monoclinic BaSeO4 [P2_1/c, no. 14] | DFT-r2SCAN | phonon entropy at 50 K 18.6 J/(mol K) | phonon entropy at 100 K 53.4 J/(mol K) | phonon entropy at 200 K 108.6 J/(mol K) | phonon entropy at 298 K 150.6 J/(mol K) | phonon entropy at 600 K 238.8 J/(mol K) | phonon entropy at 1000 K 310.8 J/(mol K) [experiment: BaSeO4 (Pnma): standard entropy = 42 cal/(mol K) (298 K)]
Mn2Te3O8 [C2/c] | r²SCAN+U | phonon entropy at 50 K 31 J/(mol K) | phonon entropy at 100 K 94 J/(mol K) | phonon entropy at 200 K 211 J/(mol K) | phonon entropy at 298 K 304 J/(mol K) | phonon entropy at 600 K 502 J/(mol K) | phonon entropy at 1000 K 660 J/(mol K)
orthorhombic ordered Ba0.5Sr1.5Sn [Pmc2_1, no. 26] | DFT-r2SCAN | phonon entropy at 50 K 30.3 J/(mol K) | phonon entropy at 100 K 69.6 J/(mol K) | phonon entropy at 200 K 117.9 J/(mol K) | phonon entropy at 298 K 147.0 J/(mol K) | phonon entropy at 600 K 198.9 J/(mol K) | phonon entropy at 1000 K 237.0 J/(mol K)
monoclinic MoFe2O4 [C2/m, no. 12] | r²SCAN+U | phonon entropy at 50 K 5.6 J/(mol K) | phonon entropy at 100 K 27.3 J/(mol K) | phonon entropy at 200 K 81.9 J/(mol K) | phonon entropy at 298 K 130.9 J/(mol K) | phonon entropy at 600 K 237.3 J/(mol K) | phonon entropy at 1000 K 322.7 J/(mol K)
rhombohedral Bi2Te3 [R3m, no. 160] | r²SCAN+rVV10 | phonon entropy at 50 K 57.0 J/(mol K) | phonon entropy at 100 K 124.0 J/(mol K) | phonon entropy at 200 K 205.0 J/(mol K) | phonon entropy at 298 K 253.5 J/(mol K) | phonon entropy at 600 K 340.0 J/(mol K) | phonon entropy at 1000 K 403.5 J/(mol K) [experiment: Bi2Te3 (rhombohedral, R-3m): standard entropy = 62.4 cal/(mol K) (298 K)]
orthorhombic NbOF3 [Aem2, no. 39] | r²SCAN+rVV10 | phonon entropy at 50 K 8.5 J/(mol K) | phonon entropy at 100 K 32.0 J/(mol K) | phonon entropy at 200 K 78.0 J/(mol K) | phonon entropy at 298 K 114.5 J/(mol K) | phonon entropy at 600 K 191.0 J/(mol K) | phonon entropy at 1000 K 252.0 J/(mol K)
CuAuF6 [P21/c] | DFT-r2SCAN | phonon entropy at 50 K 17.6 J/(mol K) | phonon entropy at 100 K 58.4 J/(mol K) | phonon entropy at 200 K 140.8 J/(mol K) | phonon entropy at 298 K 205.6 J/(mol K) | phonon entropy at 600 K 333.6 J/(mol K) | phonon entropy at 1000 K 432.8 J/(mol K)
monoclinic CuMgSe2O6 [C2/m, no. 12] | DFT-r2SCAN | phonon entropy at 50 K 16 J/(mol K) | phonon entropy at 100 K 55 J/(mol K) | phonon entropy at 200 K 136 J/(mol K) | phonon entropy at 298 K 204 J/(mol K) | phonon entropy at 600 K 352 J/(mol K) | phonon entropy at 1000 K 472 J/(mol K)
HfTiSi2O8 [I-4m2] | DFT-r2SCAN | phonon entropy at 50 K 5 J/(mol K) | phonon entropy at 100 K 31 J/(mol K) | phonon entropy at 200 K 104 J/(mol K) | phonon entropy at 298 K 174 J/(mol K) | phonon entropy at 600 K 337 J/(mol K) | phonon entropy at 1000 K 478 J/(mol K)
scheelite-type BaMoO4 [I41/a] | DFT-r2SCAN | phonon entropy at 50 K 17.4 J/(mol K) | phonon entropy at 100 K 51.6 J/(mol K) | phonon entropy at 200 K 108.6 J/(mol K) | phonon entropy at 298 K 151.8 J/(mol K) | phonon entropy at 600 K 241.2 J/(mol K) | phonon entropy at 1000 K 313.2 J/(mol K) [experiment: standard entropy = 33 cal/(mol K) (298 K)]
body-centered cubic Rb | DFT-r2SCAN (remark: At 298 K the displacement of Rb is too large for harmonic theory to hold) | phonon entropy at 50 K 30.8 J/(mol K) | phonon entropy at 100 K 47.4 J/(mol K) | phonon entropy at 200 K 64.5 J/(mol K) | phonon entropy at 298 K 74.5 J/(mol K) | phonon entropy at 600 K 91.9 J/(mol K) | phonon entropy at 1000 K 104.6 J/(mol K) [experiment: standard entropy = 76.8 J/(mol K) (bcc, 298 K)]
monoclinic VP4 [C2/c, no. 15] | DFT-r2SCAN | phonon entropy at 50 K 3.5 J/(mol K) | phonon entropy at 100 K 18.5 J/(mol K) | phonon entropy at 200 K 61.0 J/(mol K) | phonon entropy at 298 K 98.5 J/(mol K) | phonon entropy at 600 K 177.0 J/(mol K) | phonon entropy at 1000 K 238.5 J/(mol K)
orthorhombic HfLa2O5 [Pnma, no. 62] | DFT-r2SCAN | phonon entropy at 50 K 20.0 J/(mol K) | phonon entropy at 100 K 59.2 J/(mol K) | phonon entropy at 200 K 135.2 J/(mol K) | phonon entropy at 298 K 196.0 J/(mol K) | phonon entropy at 600 K 321.6 J/(mol K) | phonon entropy at 1000 K 420.0 J/(mol K)
In4GeS4 [Pa-3] | DFT-r2SCAN | phonon entropy at 50 K 45.9 J/(mol K) | phonon entropy at 100 K 116.1 J/(mol K) | phonon entropy at 200 K 230.4 J/(mol K) | phonon entropy at 298 K 310.5 J/(mol K) | phonon entropy at 600 K 460.8 J/(mol K) | phonon entropy at 1000 K 574.2 J/(mol K)
monoclinic AlAgP2S6 [C2, no. 5] | r²SCAN+rVV10 | phonon entropy at 50 K 33 J/(mol K) | phonon entropy at 100 K 87 J/(mol K) | phonon entropy at 200 K 190 J/(mol K) | phonon entropy at 298 K 269 J/(mol K) | phonon entropy at 600 K 428 J/(mol K) | phonon entropy at 1000 K 552 J/(mol K)
Li3AlBi2 [Ibam] | DFT-r2SCAN | phonon entropy at 50 K 40.8 J/(mol K) | phonon entropy at 100 K 90.6 J/(mol K) | phonon entropy at 200 K 168.0 J/(mol K) | phonon entropy at 298 K 221.4 J/(mol K) | phonon entropy at 600 K 321.6 J/(mol K) | phonon entropy at 1000 K 397.2 J/(mol K)